{"compound": "Ta3V8Au", "space_group": "P3m1", "method": "r2SCAN", "Ta 5d projected DOS at the Fermi level (states/eV per Ta atom)": 0.66, "V 3d projected DOS at the Fermi level (states/eV per V atom)": 0.91, "Au 5d projected DOS at the Fermi level (states/eV per Au atom)": 0.27}
{"compound": "Ca3MgPd3", "space_group": "Cmcm", "method": "r2SCAN", "Ca 3d projected DOS at the Fermi level (states/eV per Ca atom)": 0.30, "Pd 4d projected DOS at the Fermi level (states/eV per Pd atom)": 0.11}
{"compound": "CaPt5As", "space_group": "P4/mmm", "method": "r2SCAN", "Ca 3d projected DOS at the Fermi level (states/eV per Ca atom)": 0.085, "Pt 5d projected DOS at the Fermi level (states/eV per Pt atom)": 0.30, "As 4s projected DOS at the Fermi level (states/eV per As atom)": 0.041, "As 4p projected DOS at the Fermi level (states/eV per As atom)": 0.15}
{"compound": "Zn3Ga3Al2", "space_group": "P-1", "method": "r2SCAN", "Zn 3d projected DOS at the Fermi level (states/eV per Zn atom)": 0.013, "Ga 4s projected DOS at the Fermi level (states/eV per Ga atom)": 0.11, "Ga 4p projected DOS at the Fermi level (states/eV per Ga atom)": 0.32, "Al 3p projected DOS at the Fermi level (states/eV per Al atom)": 0.21}